Calculated properties

We ran HSE06 on a sheet of In8Te2Se3S3 (remark: doubtful) and found that its EA is 4.0 eV.
When the (11-20) surface of MgCuP (P63mc) (7.9 Å film) is calculated with HSE12s, the surface EA is 2.8 eV.
We ran HSE06 on the (010) surface of Ca2(Se2O5)(SeO3) (P-1) (outermost layer O, subsurface O, Se and Se, from the bulk band edges) and found that its surface EA is 2.4 eV.
We ran HSE06 on the (101) surface of Ba2CuWO6 (I4/mmm) (ending in half a plane of Cu over BaO2, from the bulk band edges) and found that its surface EA is 1.9 eV.